TiTaIr2 [Pm, #6] by optB88-vdW -> volume of the conventional unit cell (Z = 1) 63.88 Å³